Ba2In2Sb2P in P-1 was studied in r²SCAN+rVV10, where its C_abs/V of a small sphere in water (400–700 nm) equals 17 μm²/μm³ and its C_abs/V of a small sphere in water (700–1350 nm) equals 6.0 μm²/μm³.